DFT results

Q: What does DFT (r2SCAN) give for Sr6ScAl(BO3)6 in R-3?
A: The G-modulus is 55.0 GPa, the elastic modulus is 139 GPa, the Poisson ratio is 0.27, the crystal density is 4.19 g/cm³, the B is 97.4 GPa and the A$_{U}$ is 0.32.

Task: estimate the r2SCAN shifted to the HSE06 gap result for BiAuOTe in P4/nmm.
Answer: refractive index at 589 nm (E ⊥ c) 3.51 and refractive index along the c axis at 589 nm 4.57

Q: What does r2SCAN+rVV10 give for C14H14N4O7 in P21?
A: The hole effective mass along the b axis is 1.8 m₀ and the hole effective mass along the a axis is 3.9 m₀.

Q: What does WC give for NbMn$_{2}$Fe in No. 123?
A: The magnetization M is 0.95 μB/atom.

Task: estimate the r2SCAN+rVV10 result for TlPbBr$_{3}$ in No. 161.
Answer: per-atom electron population of the occupied Tl(6s) states 2.0, centroid of the occupied Tl 6s PDOS (E$_{VBM}$ = 0) -3.72 eV, per-atom electron population of the occupied Tl(6p) states 0.8, per-atom electron population of the occupied Pb(6s) states 2.0, centroid of the occupied Pb 6s PDOS (E$_{VBM}$ = 0) -6.72 eV and per-atom electron population of the occupied Pb(6p) states 1.4

Experimentally, Y2O3 (Ia-3) has a surface electron affinity of 1.84 eV.
Task: estimate the hybrid DFT (HSE06) result for Gd2S3-type Y$_{2}$O$_{3}$(100) (O termination above 2 O, from the bulk band edges).
Answer: surface electron affinity χ 2.83 eV

Task: estimate the r2SCAN with HSE06 band edges result for an Au$_{\mathrm{Zn}}$ center in ZnAu$_{2}$F$_{8}$ in No. 14.
Answer: number of unpaired electrons per defect of charge +1 2, number of unpaired electrons per defect of charge 0 1 and number of unpaired electrons per defect of charge -1 0.00

Task: estimate the r2SCAN+rVV10 result for fcc Co(111)/NaCl-type ThP(100).
Answer: work of separation 2.68 J m⁻², closest atomic contact across the interface 2.39 Å and work function of the film minus that of the substrate 2.35 eV